At the r²SCAN, Reuss's bound at 300 K level, antiperovskite Y₃AlC shows a r2SCAN Reuss-averaged bulk modulus at 300 K of 81.2 GPa.
According to r²SCAN, Reuss's bound at 300 K, CsPaO3 in Pm-3m has a r2SCAN Reuss-averaged bulk modulus at 300 K of 136.9 GPa.